WRu3Si4 in R3, no. 146
functional: RPA@r2SCAN
formation energy: -0.43 eV/atom

NaGe6 in Cmcm, no. 63
functional: PET-OMat-S (machine-learned potential)
formation energy: -0.01 eV/atom

Ti2TaAlC2 in P63/mmc
functional: r²SCAN
formation energy: -0.84 eV/atom

NaLiPu2Se4 in Cmcm, no. 63
functional: r2SCAN+rVV10
formation energy: -1.69 eV/atom

Tc2MnBe16 in R3m, no. 160
functional: r²SCAN
formation energy: -0.15 eV/atom

C10H5BrO3 in P-1
functional: r2SCAN+rVV10
formation energy: -0.19 eV/atom

InSn2Sb3 in Cmcm, no. 63
functional: HSE06
remark: doubtful: it includes the strain energy of another functional's geometry
formation energy: 0.02 eV/atom

ZnNiFeGaO5 in P3m1
functional: r2SCAN+U
formation energy: -1.65 eV/atom

Mg2CdCuS4 in R3m, no. 160
functional: SG4
formation energy: -0.78 eV/atom

CuCoHfS4 in Imma, no. 74
functional: r²SCAN
formation energy: -0.98 eV/atom

Zr2Ti4Ga3C3 in C2/c, no. 15
functional: r²SCAN
formation energy: -0.87 eV/atom

AgHg2BSe2S2 in Pmn21, no. 31
functional: PBEsol
formation energy: -0.20 eV/atom

Ge4SO7 in R3, no. 146
functional: BEEF-vdW
remark: doubtful: it includes the strain energy of another functional's geometry
formation energy: -1.04 eV/atom

YScB4 in Immm, no. 71
functional: r²SCAN
formation energy: -0.72 eV/atom

Pd8Al2Ge in Immm, no. 71
functional: r²SCAN
formation energy: -0.56 eV/atom

MnOs6Ga in P-6m2
functional: HSE06
formation energy: 0.48 eV/atom

InBi in P63mc
functional: r²SCAN
formation energy: -0.07 eV/atom

Sr4GeSI2 in P2/m, no. 10
functional: AM05
formation energy: -1.38 eV/atom

SnSi11 in P3m1, no. 156
functional: TPSS
remark: doubtful: it includes the strain energy of another functional's geometry
formation energy: 0.08 eV/atom

CdSiP2 in I-42d
functional: MS-B86bl
formation energy: -0.20 eV/atom
observed: formation enthalpy -108.8 kJ/mol

Cd7HgSeTe7 in Pmm2, no. 25
functional: HSE06
formation energy: -0.56 eV/atom

RuCu3Ni2 in P3m1, no. 156
functional: r²SCAN
formation energy: 0.16 eV/atom

NiCuSn8 in C222, no. 21
functional: PET-OMat-S (machine-learned potential)
formation energy: -0.05 eV/atom

Ag2SnSbS4 in P2/m, no. 10
functional: r2SCAN+rVV10
remark: doubtful: it includes the strain energy of another functional's geometry
formation energy: -0.34 eV/atom

tetragonal MnCuAs in P4/nmm
functional: r²SCAN
formation energy: -0.24 eV/atom

RhIr2O6 in P321
functional: r²SCAN
formation energy: -0.88 eV/atom

Cu3TiF8 in C222, no. 21
functional: r2SCAN+U
formation energy: -2.28 eV/atom

Ag2SnS2Cl2 in R-3m
functional: r²SCAN
formation energy: -0.47 eV/atom

monoclinic Sr2CoWO6
functional: r2SCAN+U
formation energy: -2.63 eV/atom

LiAgPbN2 in P-4m2, no. 115
functional: LDA
remark: doubtful: it includes the strain energy of another functional's geometry
formation energy: 0.48 eV/atom

BaFe2Al9 in P6/mmm, no. 191
functional: r²SCAN
formation energy: -0.27 eV/atom

VO2(IO3) in P2, no. 3
functional: r2SCAN+D4
formation energy: -1.37 eV/atom